DFT results

| Formula | Space group | Theory | Percentage of hole resistivity due to acoustic phonon scattering (rounded to the nearest 5%) [%] | Hole momentum relaxation time [fs] | Hole mobility along the highest-mobility axis (full matrix elements) [cm2/V·s] | Magnitude of the Seebeck coefficient at a hole concentration of 10¹⁸ cm⁻³ in that model [μV K⁻¹] | m*_DOS,h (HSE06 bands) [m_e] | Hole weighted mobility μ_w (mobility × DOS mass^(3/2)) [cm2/V·s] |
|---|---|---|---|---|---|---|---|---|
| Mg2Sn2As3P | C2 | PBEsol, with HSE06's band energies | 10 | 64 | 350 | 380 | 0.51 | 77 |